First-principles data

## Pt2Al [Pnma]
DFT-LDA results
conventional cell volume (Z = 4): 170.9 Å³

## tetragonal AgNi₂S₄V [P4̄2m]
DFT (r2SCAN) results
conventional cell volume (8 atoms): 165.8 Å³

## orthorhombic Mo₂TaW [Immm]
r²SCAN+SOC results
conventional cell volume: 129.7 Å³
number of formula units Z: 2
volume per atom: 16.21 Å³

## orthorhombic silicon(IV) oxide [Pmma]
DFT (r2SCAN) results
conventional cell volume (18 atoms): 316.3 Å³

## cubic AlLiNiSc [F4̄3m]
BEEF-vdW results
conventional cell volume (16 atoms): 237.4 Å³

## monoclinic NbO₈Ti₂W [Cm]
DFT (PBEsol) results
remark: doubtful: the cell isn't fully relaxed
conventional cell volume (Z = 2): 294.7 Å³
volume per atom: 12.28 Å³

## C20H24N2O14Rb2 [P-1]
r²SCAN+rVV10 results
conventional cell volume (Z = 1): 595.8 Å³

## monoclinic Ge₄Mg₂Se₃Te₃ [Cm]
DFT (PBEsol) results
conventional cell volume: 572.9 Å³
number of formula units Z: 2